DFT results

Li<sub>5</sub>O<sub>2</sub>Cl [Imm2] by r2SCAN → cell volume per atom 10.7 Å³/atom
Ag<sub>3</sub>SbS<sub>4</sub> [Pmn2<sub>1</sub>] by r2SCAN → net spin moment 0.00 μ_B/atom
Ti<sub>6</sub>Cu<sub>8</sub>Be<sub>15</sub> [Fm-3m] by r2SCAN → net spin moment 0.00 μ_B/atom
K<sub>2</sub>AgMgF<sub>6</sub> [P4/mmm] by r2SCAN → volumetric mass density 3.69 g/cm³, energy above the convex hull of competing phases 29 meV per atom, E<sub>coh</sub> 3.94 eV/atom
hcp Zn [P6<sub>3</sub>/mmc] by r2SCAN → DOS within ~0.2 eV of E<sub>F</sub> 0.173 states/eV per atom, Fermi velocity averaged over the Fermi surface 15.16 10⁵ m/s, orientationally averaged unscreened plasma frequency 9.243 eV, Drude ħω_p (ab-plane component) 8.526 eV, ħω_p,c 10.53 eV, ρ<sub>0λ</sub> averaged over transport directions 9.467 10⁻¹⁶ Ω m²; vs observed: plasma energy 10 eV, plasma energy 10.01 eV
Mn<sub>2</sub>SiO<sub>4</sub> [Fd-3m] by r2SCAN+U → largest atom-resolved magnetic moment 4.22 μ_B, saturation magnetic polarisation J<sub>s</sub> 0.00 T, energetic preference for ferromagnetism over the lowest-lying alternative ordering -75.7 meV per magnetic atom; vs observed: Mn2SiO4 (tephroite, Pnma): ordered moment 4.33 μB (single crystal, for Mn, 20 K, M2 site, antiferromagnetic component, in applied magnetic field, polarized neutron diffraction)
NiCu2 [I4/mmm] by r2SCAN → volumetric mass density 9.32 g/cm³, energy above the convex hull of competing phases 39 meV per atom, E<sub>coh</sub> 4.11 eV/atom, total DOS at the Fermi energy 0.57 per eV per atom
BeGeO<sub>3</sub> [C2/m] by r2SCAN → computed minimum direct band gap 3.81 eV